{"compound": "MoSi2-type OsAl2", "method": "r²SCAN", "MCIA on the silicon (111) substrate for mismatch up to 2% [Å²]": 205, "epitaxial strain on Si(111) (best simple match) [%]": 19.8}